r2SCAN+U+rVV10 shifted to the HSE06 gap gives monoclinic ZnFe2Cl8 [No. 12] a direct absorption edge (α = 1 μm⁻¹) of 3.56 eV, a calculated absorption onset relative to the band gap of 0.15 eV, a direct absorption edge (α = 10 μm⁻¹) of 3.67 eV, a coefficient of direct absorption for 589 nm light of 0.00 per μm and an ideal PCE at 0.5 μm absorber thickness (direct transitions only) of 1.0 %.
r2SCAN+rVV10 predicts that rhombohedral Nb2PTe2 [No. 166] has a bulk elastic modulus of 46 GPa.